Simulation summary

Compound  Symmetry  System  Method  Strain along the (001) plane normal [%]
ScCoFeGe$_2$  #119  -2.25% biaxial strain in the (001) plane  DFT-r2SCAN  1.984
scheelite LuNbO$_4$  -  +2.4% biaxial strain in the (001) plane  DFT-HSE06  -1.418